Calculated properties

Compound & Space group & Theory & Heat of formation [eV/atom] \\
\hline
LiHf3Re2 & P4/nmm, #129 & DFT (r2SCAN) & -0.24 \\
CuSn4 & Ccce, #68 & hybrid DFT (HSE06) & 0.09 \\
Pd2Sc23Ga7O48 & P1, #1 & hybrid DFT (HSE06) & -3.11 \\
zinc borate phosphate & Cm, #8 & DFT (r2SCAN) & -2.12 \\
BaGaGe & P-6m2, #187 & SCAN & -0.60 \\
Zn2Ga3InO8 & R-3m, #166 & DFT (PBEsol) & -1.76 \\
SrZr(PO4)2 & P-1, #2 & DFT (r2SCAN) & -3.06 \\
CuP4O11 & P-1 & r2SCAN+U & -2.15 \\